First-principles data

DFT-LDA run on cubic Cu3N finished: cell volume V = 52.36 Å³, number of atoms in the cell = 4
r2SCAN meta-GGA run on Sr3Ga5 [Cmcm] finished: cell volume V = 806.4 Å³, number of formula units Z = 4